formula	symmetry	theory	result
Pd8Ga2Se	C2/m, monoclinic	r2SCAN meta-GGA	resistivity times mean free path along worst axis 25.1 ×10⁻¹⁶ Ω m²
SrLaPd4Sn2	P-6m2, hexagonal	r2SCAN meta-GGA	resistivity times mean free path along worst axis 29.7 ×10⁻¹⁶ Ω m²
SrAu2Al	Pnma	r2SCAN meta-GGA	resistivity times mean free path along worst axis 28.6 ×10⁻¹⁶ Ω m²
CuAgZn	P4/nmm	r2SCAN meta-GGA	resistivity times mean free path along worst axis 11.1 ×10⁻¹⁶ Ω m²
La8RhCu2	C2/m	r2SCAN meta-GGA	resistivity times mean free path along worst axis 29.9 ×10⁻¹⁶ Ω m²
Sc3TiPt12	P4/mmm, tetragonal	r2SCAN meta-GGA	resistivity times mean free path along worst axis 16.6 ×10⁻¹⁶ Ω m²
Tl2AgSn3S8	R3m	r²SCAN+rVV10	resistivity times mean free path along worst axis 179 ×10⁻¹⁶ Ω m²; spin polarisation of current -100 %
Cs3Au3Tl	C2/m, monoclinic	r2SCAN meta-GGA	resistivity times mean free path along worst axis 176 ×10⁻¹⁶ Ω m²
Ni2AuAl	P4/mmm, tetragonal	r2SCAN meta-GGA	resistivity times mean free path along worst axis 9.85 ×10⁻¹⁶ Ω m²
Ti2Pd2Cu2InGa	P-4m2, tetragonal	r2SCAN meta-GGA	resistivity times mean free path along worst axis 21.5 ×10⁻¹⁶ Ω m²
Sc3Cu4Sn2	P-62m, hexagonal	r2SCAN meta-GGA	resistivity times mean free path along worst axis 17.1 ×10⁻¹⁶ Ω m²
Y8CSe3S3	R-3m, rhombohedral	r2SCAN meta-GGA	resistivity times mean free path along worst axis 45.5 ×10⁻¹⁶ Ω m²